Calculated properties

* BaCa₂Bi₂ (space group P3̄m1), electrons as charge carriers: HSE06 with spin–orbit coupling 900 K Seebeck coefficient when doped to 1e+18 carriers per cubic centimeter -664 μV/K, 900 K Seebeck coefficient when doped to 1e+19 carriers per cubic centimeter -473 μV/K, 900 K Seebeck coefficient when doped to 1e+20 carriers per cubic centimeter -277 μV/K, 900 K Seebeck coefficient when doped to 1e+21 carriers per cubic centimeter -101 μV/K